Calculated properties

CdAl2SeTe3 (space group P1), +1.5% uniaxial strain along [010] by r2SCAN meta-GGA => computed band gap 2.1 eV
Ag6GeO4(SeO4) (space group I41/amd) by HSE06 hybrid DFT => computed band gap 0.7 eV
CsMnS2 (space group C2/m, monoclinic) by HSE06 hybrid DFT => computed band gap 1.2 eV
ordered Na0.8Cs0.2H (space group R-3m, rhombohedral) by DD-r2SCANH => computed band gap 4.3 eV